Simulation summary

HSE06 run on alpha-quartz-type GaAsO4 (space group P3121) finished: HSE06 Fermi surface complexity factor for electrons = 1, minimum eigenvalue of the electron effective mass tensor at the HSE06 level = 0.41 m_0, m_e* (HSE06, heaviest direction) = 0.45 m_0, minimum same-k energy spacing from the lowest conduction band to the next near the conduction band minimum in HSE06 = 1.36 eV, assured electron complexity factor (HSE06) = 1, assured conduction-band density of states effective mass at the HSE06 level = 0.43 m_0
HSE06 run on GaPr3O6 (space group Cmc21) (remark: without spin-orbit coupling) finished: HSE06 Fermi surface complexity factor for electrons = 1, minimum eigenvalue of the electron effective mass tensor at the HSE06 level = 0.46 m_0, m_e* (HSE06, heaviest direction) = 0.51 m_0, minimum same-k energy spacing from the lowest conduction band to the next near the conduction band minimum in HSE06 = 0.75 eV, assured electron complexity factor (HSE06) = 1, assured conduction-band density of states effective mass at the HSE06 level = 0.47 m_0
HSE06 run on SnAs2O6 (space group P-31m) finished: HSE06 Fermi surface complexity factor for electrons = 1, minimum eigenvalue of the electron effective mass tensor at the HSE06 level = 0.32 m_0, m_e* (HSE06, heaviest direction) = 0.37 m_0, minimum same-k energy spacing from the lowest conduction band to the next near the conduction band minimum in HSE06 = 2.15 eV, assured electron complexity factor (HSE06) = 1, assured conduction-band density of states effective mass at the HSE06 level = 0.34 m_0